DFT results

Compound & Space group & Theory & Remark & Result \\
\hline
VTa2HfO8 & C222, #21 & GGA-PBEsol & - & cell volume V 307.7 Å³; number of atoms in the cell 24 \\
Ta4WMoCu2 & Amm2 & PET-OMAD-S (machine-learned potential) & - & cell volume 250.1 Å³; number of formula units Z 2; volume per atom 15.63 Å³ \\
SnHf2SiO8 & P2 & CHGNet 0.3.0 (machine-learned potential) & - & cell volume 134.1 Å³; number of atoms in the cell 12 \\
SnIn3La2Te6 & C2/m, #12 & r2SCAN+rVV10 & - & cell volume V 822.7 Å³; number of formula units Z 2 \\
In3N2 & P3m1, #156 & r2SCAN+rVV10 & - & unit cell volume (15 atoms) 267.3 Å³ \\
BiBaF & P4/nmm, #129 & r2SCAN+rVV10 & - & conventional cell volume 180.1 Å³; number of formula units Z 2; volume per atom 30.02 Å³ \\
Nb2MoCN2 & Pmm2 & r²SCAN & - & unit cell volume 128.3 Å³; number of formula units Z 2 \\
Pt5Ni & P4/mmm, #123 & EAM (force field) & - & unit cell volume (Z = 1) 85.50 Å³ \\
4H-silicon carbide & P63mc, #186 & GFN1-xTB (tight binding) & - & conventional cell volume 90.36 Å³; number of atoms in the cell 8; volume per atom 11.30 Å³ \\
Zn5S2Se2Te & R3m, #160 & HISS & - & volume of the unit cell (hexagonal axes, 30 atoms) 675.4 Å³ \\
Pb2MgSSe2 & P3m1, #156 & TPSS & - & volume of the unit cell 153.0 Å³; number of atoms in the cell 6 \\
Ca3Te2Se & Immm, #71 & HSE & - & unit cell volume 364.2 Å³; number of formula units Z 2 \\
In7PAs6 & R3m, #160 & GGA-PBEsol & - & volume of the unit cell (hexagonal axes) 1167 Å³; number of formula units Z 3; volume per atom 27.78 Å³ \\
LaLiCdAs2 & P3m1 & vdW-DF2 & - & unit-cell volume (5 atoms) 132.4 Å³ \\
Al6TiTa & C2/m, #12 & PET-MAD-S 1.6 (machine-learned potential) & - & cell volume V 249.7 Å³; number of atoms in the cell 16; volume per atom 15.61 Å³ \\
Ta8CuRuRh2 & I4/mmm & r²SCAN & - & conventional cell volume 396.8 Å³; number of atoms in the cell 24 \\
BaMnPBi & I4/mmm, #139 & MACE-MPA-0 (machine-learned potential) & not the ground state & unit-cell volume (16 atoms) 433.1 Å³; volume per atom 27.07 Å³ \\
Bi3AsSe6 & R3m, #160 & GFN1-xTB (tight binding) & - & unit cell volume (hexagonal axes, 30 atoms) 740.4 Å³ \\
SnSiO4 & Pmmm & MACE-MPA-0 (machine-learned potential) & - & cell volume 125.2 Å³; number of atoms in the cell 12; volume per atom 10.43 Å³ \\
RhIrNb2 & P4/mmm, #123 & r²SCAN & - & unit cell volume 62.97 Å³; number of atoms in the cell 4; volume per atom 15.74 Å³ \\
HfZrCa2O6 & P4mm, #99 & GGA-PBE & - & unit-cell volume 142.8 Å³; number of formula units Z 1 \\
Fe2Co4GaSi & P4/mmm & r²SCAN & - & cell volume V (8 atoms) 89.36 Å³ \\
Pd8GeSb2 & Immm & r²SCAN & - & volume of the conventional unit cell 363.2 Å³; number of atoms in the cell 22 \\
Al15YN16 & P-42m, #111 & r²SCAN & - & unit cell volume (Z = 1) 346.9 Å³; volume per atom 10.84 Å³ \\
In3HfZr2 & P4/mmm, #123 & WC & - & volume of the unit cell (6 atoms) 127.9 Å³; volume per atom 21.31 Å³ \\
RhPt4 & I4/m & vdW-DF2 & - & cell volume 169.6 Å³; number of formula units Z 2 \\
Ga3Co4Ge & Im-3m, #229 & r²SCAN & - & unit-cell volume 187.5 Å³; number of formula units Z 2; volume per atom 11.72 Å³ \\
rock-salt PbTe & Fm-3m & GGA-PBE & - & unit cell volume (8 atoms) 281.6 Å³ \\
α-Ga4GeO8 & C2/m, #12 & MACE-MPA-0 (machine-learned potential) & - & unit-cell volume 293.9 Å³; number of atoms in the cell 26; volume per atom 11.30 Å³ \\
IrCu2Al & R3m & optB88-vdW & - & cell volume (hexagonal axes) 318.1 Å³; number of formula units Z 6 \\
ScInCs2Br6 & Fm-3m, #225 & CHGNet 0.3.0+D3(BJ) (machine-learned potential) & - & unit-cell volume (40 atoms) 1545 Å³; volume per atom 38.62 Å³ \\
Ti2CN & P3m1 & GFN1-xTB (tight binding) & - & unit cell volume (12 atoms) 114.2 Å³ \\